DFT results

[PBEsol] Ta3AsP2 [#187]: volume of the unit cell = 95.80 Å³, number of atoms in the cell = 6
[r²SCAN] SnPt2Sb [#51]: volume of the unit cell (8 atoms) = 164.4 Å³, volume per atom = 20.55 Å³
[r2SCAN+SOC] Al2Mo [#191]: volume of the unit cell = 44.88 Å³, number of atoms in the cell = 3
[r2SCAN+rVV10] Bi2Pu [#63]: volume of the unit cell = 354.7 Å³, number of atoms in the cell = 12, volume per atom = 29.56 Å³
[SevenNet-l3i5 (machine-learned potential)] VNbO4 [I-4m2]: volume of the unit cell = 154.8 Å³, number of formula units Z = 2
[PBEsol] CoTeS [#31]: volume of the unit cell = 102.7 Å³, number of atoms in the cell = 6, volume per atom = 17.11 Å³
[PBEsol] SrCsI3 [#221] (remark: doubtful): volume of the unit cell (5 atoms) = 253.6 Å³
[PBE] IrPtGeSi [Pm]: volume of the unit cell (8 atoms) = 125.0 Å³
[BLYP] BaN2 [#15]: volume of the unit cell (12 atoms) = 238.1 Å³, volume per atom = 19.84 Å³
[r²SCAN] Ni2PdHfSi4 [#6] (remark: doubtful: it relaxed to a cell whose proportions differ from the given one's by over 8%): volume of the unit cell (8 atoms) = 110.0 Å³
[LDA] TiHfSe2Te2 [#10]: volume of the unit cell = 144.0 Å³, number of atoms in the cell = 6, volume per atom = 24.00 Å³
[MACE-MPA-0 (machine-learned potential)] InScGe2O7 [#5]: volume of the unit cell = 289.8 Å³, number of atoms in the cell = 22, volume per atom = 13.17 Å³
[r²SCAN] SiSe [#36]: volume of the unit cell = 204.6 Å³, number of atoms in the cell = 8
[MACE-MPA-0 (machine-learned potential)] In2CdAu9 [#164]: volume of the unit cell = 226.1 Å³, number of atoms in the cell = 12, volume per atom = 18.84 Å³
[MACE-MPA-0 (machine-learned potential)] Ir4MnCe2As3 [#115] (remark: not the ground state): volume of the unit cell (Z = 1) = 180.8 Å³
[r²SCAN] Cr4HfTi [#216]: volume of the unit cell = 334.6 Å³, number of formula units Z = 4